With DFT-r2SCAN, we obtain for YScPt4Ga2 (space group P-6m2) a CIELAB lightness L* of 75, a color coordinate a* of 2, a b* coordinate in CIELAB colour space of 4 and a CIE 1976 a,b chroma of 5.
With DFT-r2SCAN, we obtain for TiTa4Fe5 (space group P4/mmm) a CIELAB lightness L* of 78, a color coordinate a* of 1, a b* coordinate in CIELAB colour space of 0.00 and a CIE 1976 a,b chroma of 1.
With DFT-r2SCAN, we obtain for MgPt2 (space group C2/m) a CIELAB lightness L* of 80, a color coordinate a* of 2, a b* coordinate in CIELAB colour space of 0.00 and a CIE 1976 a,b chroma of 2.
Calculations on Sc4MgIr2Cu (space group R-3m) with DFT-r2SCAN yield a CIELAB lightness L* of 69, a color coordinate a* of 3, a b* coordinate in CIELAB colour space of 2 and a CIE 1976 a,b chroma of 3.
With DFT-r2SCAN, we obtain for PrNiSb2 (space group P4/nmm) a CIELAB lightness L* of 73, a color coordinate a* of 2, a b* coordinate in CIELAB colour space of -5 and a CIE 1976 a,b chroma of 5.
With DFT-r2SCAN, we obtain for Gd2Co2Al (space group Immm) a CIELAB lightness L* of 79, a color coordinate a* of 0.00, a b* coordinate in CIELAB colour space of 2 and a CIE 1976 a,b chroma of 2.
Calculations on Rh4AuZn5 (space group P4/mmm) with DFT-r2SCAN yield a CIELAB lightness L* of 79, a color coordinate a* of 0.00, a b* coordinate in CIELAB colour space of 0.00 and a CIE 1976 a,b chroma of 0.00.
With DFT-r2SCAN, we obtain for Ca2Au2Sn (space group P4/mbm) a CIELAB lightness L* of 81, a color coordinate a* of 4, a b* coordinate in CIELAB colour space of 6 and a CIE 1976 a,b chroma of 7.
Calculations on Sc6As3P2S (space group C2/m) with DFT-r2SCAN yield a CIELAB lightness L* of 69, a color coordinate a* of -2, a b* coordinate in CIELAB colour space of 3 and a CIE 1976 a,b chroma of 3.
With DFT-r2SCAN, we obtain for Ti2AlSn3 (space group Amm2) a CIELAB lightness L* of 77, a color coordinate a* of 0.00, a b* coordinate in CIELAB colour space of 0.00 and a CIE 1976 a,b chroma of 0.00.
With DFT-r2SCAN, we obtain for Zr6ON (space group R32) a CIELAB lightness L* of 77, a color coordinate a* of 1, a b* coordinate in CIELAB colour space of 0.00 and a CIE 1976 a,b chroma of 1.
With DFT-r2SCAN, we obtain for Ni2P (space group Pnma) a CIELAB lightness L* of 76, a color coordinate a* of 0.00, a b* coordinate in CIELAB colour space of 5 and a CIE 1976 a,b chroma of 5.